Computed values

When ZnGeAs2 (110) with a Bi2S3 (100) overlayer is calculated with r²SCAN+rVV10, the work of separation is 0.50 J m⁻² and the shortest interfacial contact distance is 2.31 Å.
We ran r²SCAN+rVV10 on P63/mmc Ti(0001) on Pm-3m NbIr3(100), fit 3 and found that its work of separation is 6.58 J m⁻², its shortest interfacial contact distance is 2.45 Å and its work function of Ti minus that of NbIr3 is -0.392 eV.
When CuAl2 (101) with a ZrSi (010) overlayer is calculated with r²SCAN+rVV10, the work of separation is 2.61 J m⁻², the shortest interfacial contact distance is 2.32 Å and the work function of ZrSi minus that of CuAl2 is -0.14 eV.
We ran r²SCAN+rVV10 on Mg2GeO4 (110) with a PtAs2 (110) overlayer and found that its work of separation is 1.46 J m⁻², its shortest interfacial contact distance is 2.09 Å and its interfacial dipole is 0.19 eV.
We ran r²SCAN+rVV10 on Pb2ZrTiO6 (110) [perovskite (100)] with a SiSe2 (010) overlayer and found that its work of separation is 0.40 J m⁻², its shortest interfacial contact distance is 3.00 Å and its interfacial dipole is -0.71 eV.
We ran r²SCAN+rVV10 on Ru (0001) in contact with anatase-type TiO2 (101) (remark: this method failed a lab check: a work of adhesion's change between two substrates) and found that its work of separation is 1.38 J m⁻², its work of adhesion (limited to the metal's work of cohesion) is 1.38 J m⁻² and its θc is 125 degrees.
When HfN (100) with an YGe (010) overlayer is calculated with r²SCAN+rVV10, the work of separation is 1.91 J m⁻², the shortest interfacial contact distance is 2.61 Å and the work function of YGe minus that of HfN is 2.25 eV.
We ran r²SCAN+rVV10 on hexagonal Si3N4 (0001) with a cubic ZnS (111)B overlayer, fit 2 and found that its work of separation is 2.00 J m⁻², its shortest interfacial contact distance is 1.98 Å and its interfacial dipole is -0.153 eV.